crystal  space group  case  theory  energy of a vacancy of the most electronegative element [eV]  change of the net moment by a vacancy [μB]
tetragonal Mn5B3  I4/mcm, No. 140  V_B^0 center  DFT (r2SCAN)  2.35  1.37